| crystal | space group | method | distance to the next valence band [eV] |
|---|---|---|---|
| ZrBr2Cl2 | P2/c | r2SCAN+rVV10 | 0.00 |
| rubidium lithium indium hydride (Rb₂LiInH₆) | Fm3̄m, #225 | r²SCAN | 1.61 |
| TaCdLaBaO₆ | Cm, #8 | r²SCAN | 0.07 |
| wattersite (CrHg₅O₆) | - | r2SCAN+U | 0.06 |
| barium silicide (Ba₂Si) | Pnma, #62 | r²SCAN | 0.19 |
| potassium samarium actinium telluride (K₃SmAc₂Te₆) | C2/m, #12 | r2SCAN+rVV10 | 0.00 |
| CdF₂·2H₂O | C2/m, #12 | r2SCAN+rVV10 | 0.44 |
| Rb2SiH4 | P21/m | r²SCAN | 0.00 |
| CsNaZnBr4 | P21/m | r2SCAN+rVV10 | 0.10 |
| RbVO₈I₂ | P1̄, #2 | r²SCAN | 0.03 |
| C₁₅H₁₇N₃OS | P1̄, #2 | r2SCAN+rVV10 | 0.58 |
| C₁₄H₁₀FNOS | P1̄, #2 | r2SCAN+rVV10 | 0.15 |
| CaPdB₂O₆ | R3̄, #148 | r²SCAN | 0.11 |
| C2H4N6O4 | P-1 | r2SCAN+rVV10 | 0.02 |
| Ho₂Rb₃SbTe₆ | C2/m, #12 | r2SCAN+rVV10 | 0.14 |
| ErTlGeBr₆ | P312, #149 | r2SCAN+rVV10 | 0.98 |